Computed values

## TlPbAs in P-3m1
HSE06, intrinsic part, bands filled at 300 K results
intrinsic spin Hall conductivity calculated with HSE06: 470 ħ/e S/cm
HSE06 spin Hall conductivity with spin polarization parallel to the spin current: 146 ħ/e S/cm